Task: estimate the MACE-MPA-0 (machine-learned potential) result for LiSrZnF6 in P312 (ε_biax = +0.75% in the (0001) plane).
Answer: lowest optical phonon at the zone centre (negative if imaginary) 85.32 cm⁻¹

Task: estimate the DFT-PBEsol result for BeCdO2 in I-42d (at 4.5 GPa).
Answer: lowest optical phonon at the zone centre (negative if imaginary) 119.8 cm⁻¹, mean lattice thermal conductivity at 300 K 9.070 W/(m K), lattice thermal conductivity across the c axis at 300 K 9.365 W/(m K), lattice thermal conductivity along the c axis at 300 K 8.480 W/(m K) and mean lattice thermal conductivity at 300 K with a single isotope of each element 9.319 W/(m K)

Task: estimate the rVV10 result for TaSe2 in R-3m (-1.5% uniaxial strain along [11-20]).
Answer: lowest optical phonon at the zone centre (negative if imaginary) 137.5 cm⁻¹

Q: What does SevenNet-0 (machine-learned potential) give for CoCuIn3 in P3m1?
A: The lowest optical phonon at the zone centre (negative if imaginary) is 73.23 cm⁻¹.

Task: estimate the rVV10 result for AsSCl in P21/m.
Answer: lowest optical phonon at the zone centre (negative if imaginary) 31.85 cm⁻¹

Task: estimate the SevenNet-0 (machine-learned potential) result for KZnInCl6 in P312.
Answer: lowest optical phonon at the zone centre (negative if imaginary) 56.64 cm⁻¹

Task: estimate the DFT-r2SCAN result for C11b Cr2Al (ε_biax = -0.8% in the (110) plane).
Answer: lowest optical phonon at the zone centre (negative if imaginary) 235.8 cm⁻¹

Q: What does DFT-PBEsol give for CoPt8 in I4/mmm (-0.75% biaxial strain in the (001) plane)?
A: The lowest optical phonon at the zone centre (negative if imaginary) is 91.66 cm⁻¹.

Task: estimate the DFT-PBEsol result for BaScGeF in P4/nmm (+2% biaxial strain in the (110) plane, other dimensions held).
Answer: lowest optical phonon at the zone centre (negative if imaginary) 44.86 cm⁻¹

Task: estimate the DFT-PBEsol result for ordered Sn0.5Ge0.4Si0.1 in Imm2 (+2.25% [001]/[100] shear strain).
Answer: lowest optical phonon at the zone centre (negative if imaginary) 33.97 cm⁻¹

Q: What does rVV10 give for ZrSnSeTe3 in P3m1?
A: The lowest optical phonon at the zone centre (negative if imaginary) is 10.09 cm⁻¹.

Q: What does DFT-r2SCAN give for ZnPb2SnS4 in C2/m (remark: doubtful: it relaxed to a cell whose proportions differ from the given one's by over 8%)?
A: The lowest optical phonon at the zone centre (negative if imaginary) is -80.06 cm⁻¹, the mean electronic relative permittivity is 12.17 and the long-wavelength refractive index (mean over directions) is 3.489.